Computed values

NpHgTl2Br8 in P2/m
functional: r2SCAN+U
magnetization: 0.075 T

V2Nb2EuO11 in R-3m
functional: DFT (r2SCAN)
magnetization: 0.34 T
spin polarization ratio at the Fermi level: 76 %

InCr4GeC2 in P-6m2
functional: DFT (r2SCAN)
magnetization: 0.023 T
spin polarization ratio at the Fermi level: 0.0 %

MnNi2Te3 in P2_1/m
functional: r2SCAN+rVV10
magnetization: 0.22 T
spin polarization ratio at the Fermi level: 34 %

ReFeSr2O6 in C2/m
functional: r2SCAN+U
magnetization: 0.28 T
spin polarization ratio at the Fermi level: -100 %
measured: ReFeSr2O6 (double perovskite, I4/m): saturation moment per atom = 0.26 μB (4.2 K, at 5 T)

Cr3VP6O24 in P1
functional: r2SCAN+U
magnetization: 0.14 T

In4MgCuS8 in R3m
functional: DFT (r2SCAN)
magnetization: 0.039 T
spin polarization ratio at the Fermi level: -92 %

BiCoOsO6 in P312
functional: r2SCAN+U
magnetization: 0.22 T
spin polarization ratio at the Fermi level: 100 %

Pu3AgK4S8 in C2/m
functional: r2SCAN+rVV10
magnetization: 0.37 T
spin polarization ratio at the Fermi level: 100 %

Fe3Ni2Pt2 in C2/m
functional: DFT (r2SCAN)
magnetization: 1.48 T
spin polarization ratio at the Fermi level: -55 %

PuCuBr5 in C2/c
functional: r2SCAN+U+rVV10
magnetization: 0.20 T

KEuN3H6 in P2_1/c
functional: DFT (r2SCAN)
magnetization: 0.61 T
spin polarization ratio at the Fermi level: 82 %

VBaNa2Se4 in I-42m
functional: r2SCAN+rVV10
magnetization: 0.052 T
spin polarization ratio at the Fermi level: 100 %

HfYBa2O6 in Fm-3m
functional: DFT (r2SCAN)
magnetization: 0.073 T
spin polarization ratio at the Fermi level: -99 %

SnAg2F7 in C2/c
functional: DFT (r2SCAN)
magnetization: 0.086 T

Ag2NiMnO4 in P2/c
functional: r2SCAN+U
magnetization: 0.00 T
energy of the lowest non-ferromagnetic order relative to the ferromagnetic state: -13 meV per magnetic atom